Computed values

* WTe$_2$ (Pnma): rVV10 unit cell volume 324.8 Å³, number of atoms in the cell 12
* CdMgSSe (R3m): PET-OMAD-S (machine-learned potential) cell volume V (hexagonal axes) 303.8 Å³, number of atoms in the cell 12
* NiAuBaF$_6$ (C2): DFT (PBEsol) unit cell volume 299.3 Å³, number of formula units Z 2
* BiMnK (P4/nmm): PET-OMat-S (machine-learned potential) unit-cell volume 197.1 Å³, number of formula units Z 2
* BiSbSe$_2$Te (Cm): r2SCAN+D4+SOC cell volume V (Z = 4) 602.0 Å³
* Zn$_4$Au$_5$Hf (P4/mmm): DFT (PBEsol) cell volume 159.9 Å³, number of formula units Z 1
* CuPd$_2$Fe (Fmmm): EAM (force field) (remark: doubtful: it relaxed to a cell whose proportions differ from the given one's by over 8%) cell volume V (16 atoms) 214.6 Å³, volume per atom 13.41 Å³
* CSi5 (R32): Tersoff (force field) volume of the conventional unit cell (hexagonal axes, Z = 6) 570.2 Å³
* Zn$_3$Ir$_2$Ni$_8$Sr$_6$NaSi$_2$ (P-3m1): r2SCAN+rVV10 volume of the conventional unit cell 481.8 Å³, number of formula units Z 1
* Al$_3$AgAsPTe$_2$ (I2$_1$2$_1$2$_1$): DFT (r2SCAN) unit cell volume (Z = 4) 828.1 Å³
* MnCaF$_6$ (R-3): DFT (PBEsol) (remark: doubtful: two programs disagree under PBEsol) unit cell volume (hexagonal axes, Z = 3) 354.4 Å³
* FeNaO$_2$ (I-42d): DFT (r2SCAN) volume of the unit cell 212.8 Å³, number of atoms in the cell 16, volume per atom 13.30 Å³
* Sn$_4$MnTeSe$_4$ (I4/m): DFT (r2SCAN) unit-cell volume (20 atoms) 545.6 Å³, volume per atom 27.28 Å³
* LaAlGe2O7 (P21/c): r2SCAN+rVV10 cell volume V 544.3 Å³, number of atoms in the cell 44, volume per atom 12.37 Å³
* PdCdH$_2$F$_8$ (C2/m): r2SCAN+rVV10 conventional cell volume (24 atoms) 291.4 Å³
* ordered Ga$_{0.2}$Al$_{0.8}$Sb (Imm2): PET-MAD-S 1.6 (machine-learned potential) cell volume V 588.6 Å³, number of atoms in the cell 20
* Pt$_3$Se$_4$Te$_2$ (P-3m1): rev-vdW-DF2 volume of the unit cell 198.9 Å³, number of atoms in the cell 9
* rock-salt NpS: DFT-LDA cell volume (Z = 4) 154.6 Å³
* ZrGe$_3$O$_8$ (C222): MACE-MPA-0 (machine-learned potential) unit cell volume 284.8 Å³, number of formula units Z 2
* B2 PdCu: DFT (PBE) unit cell volume (2 atoms) 27.41 Å³, volume per atom 13.70 Å³
* Ta$_4$FeMgO$_{12}$ (Cmmm): DFT (r2SCAN) volume of the unit cell (36 atoms) 413.3 Å³
* NiCo$_5$Fe$_4$ (P4/mmm): DFT (r2SCAN) volume of the conventional unit cell 112.5 Å³, number of formula units Z 1
* SrBaF$_4$ (P4/mmm): DFT (PBE) unit-cell volume 111.7 Å³, number of formula units Z 1
* NiBa$_2$Si$_3$ (P-62m): DFT (r2SCAN) cell volume V (Z = 3) 439.9 Å³, volume per atom 24.44 Å³
* Ga$_6$AsP$_2$Sb$_3$ (P31m): DFT (PBE) unit cell volume 309.2 Å³, number of formula units Z 1
* PtLi$_2$Sb (F-43m): r2SCAN+rVV10 volume of the unit cell (16 atoms) 248.3 Å³, volume per atom 15.52 Å³
* GaAuSiO$_5$ (Pnnm): DFT (r2SCAN) conventional cell volume (32 atoms) 421.1 Å³
* CoW$_2$Ta$_3$ (P4/mmm): SG4 cell volume 94.61 Å³, number of atoms in the cell 6
* Pd13Zn2 (P-1): DFT (r2SCAN) cell volume 220.8 Å³, number of formula units Z 1
* ordered Mg$_{0.25}$Cd$_{0.75}$O (Pm-3m): DFT (r2SCAN) cell volume V 99.79 Å³, number of atoms in the cell 8, volume per atom 12.47 Å³
* HfSi2 (I4/mmm): rev-vdW-DF2 unit cell volume 96.38 Å³, number of formula units Z 2
* ZnS (P6$_3$/mmc): DFT (PBEsol) conventional cell volume 64.03 Å³, number of formula units Z 2